Calculated properties

SrZnSb2 (space group Pnma, no. 62), (100) slab; RPA, on RPBE's structures; RPA adsorption energy of OH: -2.24 eV